Task: estimate the HSE result for Na₂GeBr₂Cl₂ (space group Cmmm).
Answer: mass density 3.005 g cm⁻³, average nearest-neighbor distance 2.774 Å, a 7.995 Å, b-axis lattice constant 12.03 Å, cell length c 4.013 Å and average bond length from Br to its 4 closest atoms 2.913 Å

Q: What does r2SCAN+U+rVV10 give for CoCl₂·H₂O (space group Pna2₁)?
A: The mass density is 2.87 g cm⁻³.

Q: What does r2SCAN+rVV10 give for VTe (space group P4/nmm)?
A: The mass density is 5.83 g cm⁻³, the energy relative to competing phases is 307 meV/atom and the cohesion energy is 4.05 eV per atom.

Q: What does r²SCAN give for FeSi₄P₄ (space group P1)?
A: The mass density is 3.39 g cm⁻³, the energy relative to competing phases is -22 meV/atom and the cohesion energy is 4.37 eV per atom.

Measurements on MoO3 (orthorhombic, Pnma) find a density of 4.69 g/cm³.
Q: What does rev-vdW-DF2 give for MoO₃ (space group C2)?
A: The mass density is 4.37 g cm⁻³.

Task: estimate the r2SCAN+rVV10 result for Ni₃GeS₅ (space group Pmn2₁).
Answer: mass density 4.55 g cm⁻³, energy relative to competing phases 33 meV/atom, cohesion energy 4.24 eV per atom and total DOS at the Fermi energy 0.17 per eV per atom

Task: estimate the HSE result for Na₂Zn₃Cd₅P₂As₄ (space group Fmm2).
Answer: mass density 5.154 g cm⁻³, average nearest-neighbor distance 2.694 Å, a 8.567 Å, b-axis lattice constant 8.679 Å, cell length c 20.21 Å and Na-site bond length averaged over the 20 nearest neighbours 3.895 Å

Q: What does r²SCAN give for Rb₂K₄CdP₂Te (space group R-3m)?
A: The mass density is 2.58 g cm⁻³, the energy relative to competing phases is 14 meV/atom and the cohesion energy is 2.19 eV per atom.